Calculated properties

Compound, Space group, Theory, PDOS(E_F) of plutonium 6d orbitals per eV per atom of Pu, PDOS(E_F) of plutonium 5f orbitals per eV per atom of Pu, PDOS(E_F) of tellurium 5s orbitals per eV per atom of Te, PDOS(E_F) of tellurium 5p orbitals per eV per atom of Te
plutonium ditelluride, "P4/nmm, No. 129", r²SCAN+rVV10, 0.099, 2.36, 0.016, 0.18